## tetragonal silver monoxide
r2SCAN+SOC results
remark: The undoped crystal's own electrons and holes change the coefficient by 10 μV/K or more up to 10¹⁹ per cm³ at 300 K, up to 10²⁰ at 600 K and up to 10²¹ at 900 K, and the second set's often at heavier doping and lower temperature too. Those values, of which some even have their sign reversed, hang on the gap, and on giving electrons and holes the same relaxation time. r2SCAN usually makes a gap too narrow. HSE06 gives these bands a gap of 0.89 eV
a-axis electrical conductivity per relaxation time σ/τ of the undoped material at room temperature: 0.060 ×10¹⁸ per Ω m s
a-axis electrical conductivity per relaxation time σ/τ of the undoped material at 600 K: 1.5 ×10¹⁸ per Ω m s
a-axis electrical conductivity per relaxation time σ/τ of the undoped material at 900 K: 5.0 ×10¹⁸ per Ω m s
relaxation-time-normalized electrical conductivity of the undoped crystal parallel to the c axis at room temperature: 0.17 ×10¹⁸ per Ω m s
relaxation-time-normalized electrical conductivity of the undoped crystal parallel to the c axis at 600 K: 3.6 ×10¹⁸ per Ω m s
relaxation-time-normalized electrical conductivity of the undoped crystal parallel to the c axis at 900 K: 12 ×10¹⁸ per Ω m s

## Hg$_3$TeS$_2$ [Cc, monoclinic]
r2SCAN+SOC results
remark: The undoped crystal's own electrons and holes change the coefficient by 10 μV/K or more up to 10¹⁹ per cm³ at 300 K, up to 10²⁰ at 600 K and up to 10²⁰ at 900 K, and the second set's often at heavier doping and lower temperature too. Those values, of which some even have their sign reversed, hang on the gap, and on giving electrons and holes the same relaxation time. r2SCAN usually makes a gap too narrow
σ/τ (no doping, third principal direction, T = 300 K): 0.55 ×10¹⁸ per Ω m s
σ/τ (no doping, third principal direction, T = 600 K): 1.7 ×10¹⁸ per Ω m s
σ/τ (no doping, third principal direction, T = 900 K): 3.2 ×10¹⁸ per Ω m s